Formula	Space group	Theory	Shortest Pd–Sb bond length [Å]	Shortest Cs–Sb bond length [Å]	Shortest Cs–Pd bond length [Å]
rhombohedral PdCs6Sb2	R-3m, no. 166	r²SCAN+rVV10	2.69	3.70	3.79